Simulation summary

Crystal	Symmetry	Theory	log-log slope of magnetic moment versus volume	Modulus of hydrostatic compression [GPa]
Y5Co2Ag	I4/mcm	r2SCAN	3.58	54.3
cubic MnCo₇	Fm3̄m	r2SCAN	0.42	196
tetragonal Ba₃Lu₂O₇	I4/mmm	r2SCAN	0.26	102
trigonal Ba₆Ru₃O₁₄	P3	r2SCAN	0.03	36.4
cubic MnCoSb	Fm3̄m	r2SCAN	0.40	100
tetragonal Ta₂MnCo₉	P4/mmm	r2SCAN	0.85	192
orthorhombic Y₃IrTe₂	Immm	r2SCAN+rVV10	3.32	70.2
tetragonal MnCo₂Ga₃	P4/mmm	r2SCAN	2.84	128